DFT results

Ba3La2Bi3 (space group No. 193) by r2SCAN+rVV10 -> largest atomic magnetic moment 0.38 Bohr magnetons, saturation magnetisation μ_0M_s 0.00 T, absolute DOS spin polarization at E_F 0.00 %, FM stabilisation energy against the most favourable competing order -5 meV per magnetic atom